With r²SCAN, we obtain for a (101̄0)-oriented surface of praseodymium oxyselenide (space group P3̄m1, #164) (terminated by half a plane of Se, with PrO beneath) (remark: 4f levels left out) a filled surface states above valence top of 0.15 eV and a tensile surface stress averaged over directions of -0.2 N/m.
Calculations on a (011)-oriented surface of NbVO₅ (space group Pnma, #62) (O-terminated, with half a plane of O and V beneath) with r²SCAN yield a filled surface states above valence top of 0.57 eV and a tensile surface stress averaged over directions of 0.8 N/m.